Computed values

CHGNet 0.3.0 (machine-learned potential) gives F9MnTi2 (space group P-3m1, trigonal) a Voigt–Reuss–Hill shear modulus of 21.58 GPa, an E_Hill of 59.27 GPa, a C11 of 108.1 GPa, a C12 of 58.49 GPa, a C13 of 69.67 GPa and a C33 of 89.23 GPa.
MACE-MPA-0 (machine-learned potential) gives Cd2S7Zn5 (space group R3m, rhombohedral) a Voigt–Reuss–Hill shear modulus of 24.97 GPa, an E_Hill of 66.12 GPa, a C11 of 101.5 GPa, a C12 of 43.03 GPa, a C13 of 38.39 GPa and a C33 of 122.8 GPa.
PET-OMAD-S (machine-learned potential) predicts that In2N3Sc (space group Imm2, orthorhombic) has a Voigt–Reuss–Hill shear modulus of 44.37 GPa, an E_Hill of 119.8 GPa, a polycrystalline Poisson's ratio ν (Hill average) of 0.350, a speed of sound (longitudinal, polycrystalline) of 5.757 km/s, a transverse wave speed c_T in a polycrystalline solid of 2.762 km/s and a Debye temperature (elastic) of 374.4 K.
PET-OMAD-S+D3(BJ) (machine-learned potential) gives SbScSe3 (space group P21/m, monoclinic) a Voigt–Reuss–Hill shear modulus of 11.94 GPa, an E_Hill of 32.27 GPa and a polycrystalline Poisson's ratio ν (Hill average) of 0.352.
GFN1-xTB (tight binding) gives ordered Sn0.7Si0.3 (space group R3m, rhombohedral) a Voigt–Reuss–Hill shear modulus of 17.44 GPa, an E_Hill of 47.76 GPa, a C11 of 84.56 GPa, a C12 of 53.38 GPa, a C13 of 43.84 GPa and a C33 of 97.53 GPa.
MACE-MPA-0 (machine-learned potential) gives GdCoGa2 (space group Cmmm) a Voigt–Reuss–Hill shear modulus of 39.92 GPa, an E_Hill of 103.4 GPa, a polycrystalline Poisson's ratio ν (Hill average) of 0.295, a speed of sound (longitudinal, polycrystalline) of 4.137 km/s, a transverse wave speed c_T in a polycrystalline solid of 2.229 km/s and a Debye temperature (elastic) of 280.8 K.
PET-OMAD-S (machine-learned potential) predicts that As2BaMg2 (space group C2/m, monoclinic) has a Voigt–Reuss–Hill shear modulus of 32.46 GPa, an E_Hill of 79.08 GPa, a polycrystalline Poisson's ratio ν (Hill average) of 0.218, a speed of sound (longitudinal, polycrystalline) of 4.626 km/s, a transverse wave speed c_T in a polycrystalline solid of 2.777 km/s and a Debye temperature (elastic) of 306.8 K.
SevenNet-l3i5 (machine-learned potential) predicts that double perovskite Ba2CdO6W (space group Fm-3m, cubic) has a Voigt–Reuss–Hill shear modulus of 47.97 GPa, an E_Hill of 126.6 GPa, a C11 of 186.4 GPa, a C12 of 81.87 GPa, a C44 of 45.30 GPa and a polycrystalline Poisson's ratio ν (Hill average) of 0.319.
PET-OMat-S (machine-learned potential) predicts that CaGa2GePd (space group I4mm, tetragonal) has a Voigt–Reuss–Hill shear modulus of 25.30 GPa, an E_Hill of 67.70 GPa, a C11 of 87.62 GPa, a C12 of 45.79 GPa, a C13 of 65.04 GPa and a C33 of 125.7 GPa.
r²SCAN+D3(BJ) gives BrInO (space group Pmmn, orthorhombic) a Voigt–Reuss–Hill shear modulus of 22.29 GPa, an E_Hill of 55.67 GPa and a polycrystalline Poisson's ratio ν (Hill average) of 0.249.
EAM (force field) predicts that Co2Ta3W (space group Fmm2, orthorhombic) has a Voigt–Reuss–Hill shear modulus of 69.84 GPa, an E_Hill of 187.3 GPa, a polycrystalline Poisson's ratio ν (Hill average) of 0.341, a speed of sound (longitudinal, polycrystalline) of 4.354 km/s, a transverse wave speed c_T in a polycrystalline solid of 2.138 km/s and a Debye temperature (elastic) of 288.0 K.
MACE-MPA-0 (machine-learned potential) predicts that CoNiPd (space group Imm2, orthorhombic) has a Voigt–Reuss–Hill shear modulus of 79.09 GPa, an E_Hill of 207.1 GPa, a polycrystalline Poisson's ratio ν (Hill average) of 0.309, a speed of sound (longitudinal, polycrystalline) of 5.399 km/s, a transverse wave speed c_T in a polycrystalline solid of 2.839 km/s and a Debye temperature (elastic) of 405.8 K.
MACE-MPA-0 (machine-learned potential) predicts that Ba3La4O9 (space group R-3, rhombohedral) has a Voigt–Reuss–Hill shear modulus of 30.00 GPa, an E_Hill of 80.77 GPa, a C11 of 140.1 GPa, a C12 of 73.19 GPa, a C13 of 52.29 GPa and a C33 of 151.6 GPa.
PET-OMat-S (machine-learned potential) gives Cd4SSe5Zn2 (space group P3m1, trigonal) a Voigt–Reuss–Hill shear modulus of 17.85 GPa, an E_Hill of 47.70 GPa, a C11 of 71.06 GPa, a C12 of 37.45 GPa, a C13 of 33.23 GPa and a C33 of 88.03 GPa.
PET-OMat-S (machine-learned potential) predicts that Al4Co4NiRu (space group P4/mmm, tetragonal) has a Voigt–Reuss–Hill shear modulus of 94.43 GPa, an E_Hill of 240.5 GPa, a C11 of 243.9 GPa, a C12 of 139.8 GPa, a C13 of 137.7 GPa and a C33 of 274.0 GPa.
PET-OMAD-S (machine-learned potential) predicts that ordered Sn0.5Si0.5HfO4 (space group C2/m, monoclinic) has a Voigt–Reuss–Hill shear modulus of 111.6 GPa, an E_Hill of 285.6 GPa, a polycrystalline Poisson's ratio ν (Hill average) of 0.280, a speed of sound (longitudinal, polycrystalline) of 6.810 km/s, a transverse wave speed c_T in a polycrystalline solid of 3.766 km/s and a Debye temperature (elastic) of 559.8 K.
PET-OMat-S (machine-learned potential) gives ordered La2Se1.5S1.5 (space group Pm, monoclinic) (1/1 SL) a Voigt–Reuss–Hill shear modulus of 21.31 GPa, an E_Hill of 56.45 GPa, a maximum zone-centre phonon frequency ω_max of the modelled cell of 277.0 cm-1, a polycrystalline Poisson's ratio ν (Hill average) of 0.325, a speed of sound (longitudinal, polycrystalline) of 4.018 km/s and a transverse wave speed c_T in a polycrystalline solid of 2.047 km/s.
PET-OMat-S (machine-learned potential) gives GaNi8 (space group I4/mmm, tetragonal) a Voigt–Reuss–Hill shear modulus of 80.56 GPa, an E_Hill of 212.4 GPa, a C11 of 329.5 GPa, a C12 of 93.13 GPa, a C13 of 162.4 GPa and a C33 of 258.4 GPa.
PET-OMat-S (machine-learned potential) gives Ga2LaLuZr (space group I-4m2, tetragonal) a Voigt–Reuss–Hill shear modulus of 27.34 GPa, an E_Hill of 71.01 GPa, a C11 of 76.09 GPa, a C12 of 41.92 GPa, a C13 of 47.15 GPa and a C33 of 117.2 GPa.
PET-OMAD-S (machine-learned potential) gives BaBiCaSi (space group Pmmm, orthorhombic) a Voigt–Reuss–Hill shear modulus of 27.54 GPa, an E_Hill of 66.52 GPa, a polycrystalline Poisson's ratio ν (Hill average) of 0.207, a speed of sound (longitudinal, polycrystalline) of 3.592 km/s, a transverse wave speed c_T in a polycrystalline solid of 2.182 km/s and a Debye temperature (elastic) of 231.7 K.
PET-MAD-S 1.6 (machine-learned potential) predicts that Ag5BiF8 (space group C2/m, monoclinic) has a Voigt–Reuss–Hill shear modulus of 6.21 GPa, an E_Hill of 17.73 GPa, a polycrystalline Poisson's ratio ν (Hill average) of 0.428, a speed of sound (longitudinal, polycrystalline) of 2.739 km/s, a transverse wave speed c_T in a polycrystalline solid of 0.970 km/s and a Debye temperature (elastic) of 129.7 K.
MACE-MPA-0 (machine-learned potential) predicts that Br12CrCs4Sn (space group R-3m, rhombohedral) has a Voigt–Reuss–Hill shear modulus of 4.71 GPa, an E_Hill of 11.80 GPa, a C11 of 15.91 GPa, a C12 of 6.13 GPa, a C13 of 3.83 GPa and a C33 of 13.08 GPa.
PET-OMat-S (machine-learned potential) predicts that ordered CdS0.25Se0.25Te0.5 (space group C2/m, monoclinic) has a Voigt–Reuss–Hill shear modulus of 22.23 GPa, an E_Hill of 58.38 GPa, a polycrystalline Poisson's ratio ν (Hill average) of 0.313, a speed of sound (longitudinal, polycrystalline) of 3.509 km/s, a transverse wave speed c_T in a polycrystalline solid of 1.831 km/s and a Debye temperature (elastic) of 207.1 K.
PET-OMAD-S (machine-learned potential) gives LaO8V2Y (space group I-4m2, tetragonal) a Voigt–Reuss–Hill shear modulus of 43.42 GPa, an E_Hill of 115.5 GPa, a maximum zone-centre phonon frequency ω_max of the modelled cell of 873.2 cm-1, an energy of mixing ΔE_mix (reference states: YVO4 and LaVO4, both in space group I41/amd) of 18.83 meV/atom, a polycrystalline Poisson's ratio ν (Hill average) of 0.331 and a speed of sound (longitudinal, polycrystalline) of 6.207 km/s.
MACE-MPA-0 (machine-learned potential) gives Al4Cu2MoNb (space group C2, monoclinic) a Voigt–Reuss–Hill shear modulus of 56.89 GPa, an E_Hill of 151.1 GPa, a maximum zone-centre phonon frequency ω_max of the modelled cell of 379.5 cm-1, a configurational energy (P-4m2 ordering taken as zero) of 0.387 meV/atom, a polycrystalline Poisson's ratio ν (Hill average) of 0.328 and a speed of sound (longitudinal, polycrystalline) of 6.123 km/s.
PET-OMat-S (machine-learned potential) predicts that ordered Cd0.5Hg0.5Se0.75Te0.25 (space group R3m, rhombohedral) has a Voigt–Reuss–Hill shear modulus of 14.03 GPa, an E_Hill of 37.68 GPa, a polycrystalline Poisson's ratio ν (Hill average) of 0.343, a speed of sound (longitudinal, polycrystalline) of 3.014 km/s, a transverse wave speed c_T in a polycrystalline solid of 1.474 km/s and a Debye temperature (elastic) of 155.5 K.
GGA-PBEsol gives ordered In0.2Al0.8P0.8As0.2 (space group I-4, tetragonal) (keeping the GaAl4P4As lattice) a Voigt–Reuss–Hill shear modulus of 41.19 GPa, an E_Hill of 108.1 GPa, a C11 of 141.5 GPa, a C12 of 67.43 GPa and a C13 of 78.05 GPa.
GGA-PBEsol gives Ba3O6Se (space group R-3, rhombohedral) a Voigt–Reuss–Hill shear modulus of 25.22 GPa, an E_Hill of 70.10 GPa, a C11 of 143.5 GPa, a C12 of 87.14 GPa and a C13 of 85.64 GPa.
PET-OMAD-S (machine-learned potential) gives NbWMo2 (space group Imm2) a Voigt–Reuss–Hill shear modulus of 88.44 GPa, an E_Hill of 236.6 GPa, a polycrystalline Poisson's ratio ν (Hill average) of 0.338, a speed of sound (longitudinal, polycrystalline) of 5.433 km/s, a transverse wave speed c_T in a polycrystalline solid of 2.689 km/s and a Debye temperature (elastic) of 357.3 K.
PET-MAD-S 1.6 (machine-learned potential) predicts that Na2YBiTe3Se (space group Pm) has a Voigt–Reuss–Hill shear modulus of 18.60 GPa, an E_Hill of 46.21 GPa, a maximum zone-centre phonon frequency ω_max of the modelled cell of 178.4 cm-1, an energy of mixing ΔE_mix (reference states: Na2YBiSe4 and Na2YBiTe4, both in space group P2/m) of 4.653 meV/atom, a polycrystalline Poisson's ratio ν (Hill average) of 0.242 and a speed of sound (longitudinal, polycrystalline) of 3.181 km/s.
PET-OMat-S (machine-learned potential) predicts that AuPdSc2 (space group P4/mmm, tetragonal) has a Voigt–Reuss–Hill shear modulus of 29.84 GPa, an E_Hill of 81.83 GPa, a C11 of 127.6 GPa, a C12 of 91.60 GPa, a C13 of 96.19 GPa and a C33 of 127.8 GPa.
EAM (force field) predicts that Co2NiAl3 (space group P3m1) has a Voigt–Reuss–Hill shear modulus of 72.62 GPa, an E_Hill of 189.9 GPa, a C11 of 215.6 GPa, a C12 of 123.1 GPa, a C13 of 118.9 GPa and a C33 of 359.5 GPa.